Compound	Symmetry	Case	Functional	Remark	Surface energy [J/m2]
TlLaSe2	Fd-3m, no. 227	(100) surface	r²SCAN+rVV10	-	0.46
ScIr2B2	I4/mmm, no. 139	(114) surface	DFT (r2SCAN)	-	2.08
Cu2SiS3	Cmc21, no. 36	(110) surface, 10.9-Å-thick slab	DFT (r2SCAN)	-	0.45
Sc3Te2S2	C2/m, no. 12	(31-1) surface	r²SCAN+rVV10	-	0.52
AgAu2Al3O6	Cmcm	(010) surface	DFT (r2SCAN)	-	1.07
Y2Si3O3N4	P21, no. 4	(001) surface	DFT (r2SCAN)	-	1.90
ordered NbNiGe0.5Si0.5	Pmc21, no. 26	(010) surface, 7.1-Å-thick slab	r²SCAN+rVV10	-	2.71
B2S	I41/amd, no. 141	(101) surface	DFT (r2SCAN)	-	1.78
Na7SrMgPd	P4mm, no. 99	(105) surface	DFT (r2SCAN)	-	0.30
Pt2Ag	P-3m1	(01-12) surface	r²SCAN+rVV10	-	1.94
Ag3TaTe4	P-43m, no. 215	(100) surface	DFT (r2SCAN)	may be polar	0.38
InPb2Bi	P4/mmm, no. 123	(110) surface	r²SCAN+rVV10	-	0.48
Mn3Fe2SiC	Fd-3m, no. 227	(100) surface	DFT (r2SCAN)	-	2.23
LiScW2O8	C2/c, no. 15	(22-1) surface	r²SCAN+rVV10	-	0.99
CoPt2Ge4	C2/m, no. 12	(010) surface, 8.3-Å-thick slab	DFT (r2SCAN)	-	1.34
CaZnOSe	P63mc, no. 186	(11-20) surface	DFT (r2SCAN)	-	0.68
DyPtAu	Pnma, no. 62	(101) surface	DFT (r2SCAN)	-	1.21
Ni2TiO4	Fd-3m, no. 227	(310) surface	DFT (r2SCAN)	-	1.81
ThRh4B4	P42/nmc, no. 137	(101) surface, terminated by half a layer of Th2B2 over Rh	DFT (r2SCAN)	-	2.14
InSnSbO6	P42nm, no. 102	(210) surface	DFT (r2SCAN)	may be polar	1.54
TaMn2Fe6	I41/amd	(114) surface	DFT (r2SCAN)	-	2.45
Ti2TaRu3	Cmmm	(010) surface, 19.5 Å film	PET-OMat-S (machine-learned potential)	-	2.24
TiV2	I4/mmm	(001) surface	DFT-PBEsol	-	2.08
Sc5Ge3S	P63/mcm	(10-10) surface, ending in Ge over Sc	DFT (r2SCAN)	-	1.46
BaPd6Ga4	P-6m2	(11-20) surface	DFT (r2SCAN)	-	1.09
MgTaRh2	I4/mmm	(100) surface, 8.4 Å film	hybrid DFT (HSE06)	doubtful: it includes the strain energy of another functional's geometry	2.14
Bi5Fe2O12	C2/m, no. 12	(10-1) surface	DFT (r2SCAN)	-	0.28
La3Ni2O7	Cmcm, no. 63	(511) surface, terminated by 5 O over La6Ni4O4	DFT (r2SCAN)	-	1.19
Y2ScRh3	P4/mmm, no. 123	(101) surface, 9.4-Å-thick slab	PET-MAD-S 1.6 (machine-learned potential)	-	1.83
ordered In0.25Ga0.25Al0.5N	C2/m, no. 12	(010) surface, 7.5-Å-thick slab	DFT-PBEsol	-	2.31
NbOI2	C2, no. 5	(100) surface	r²SCAN+rVV10	-	0.13
Ca2Cu3	P-3m1	(11-20) surface, 8.2 Å film	hybrid DFT (HSE06)	doubtful: it includes the strain energy of another functional's geometry	0.78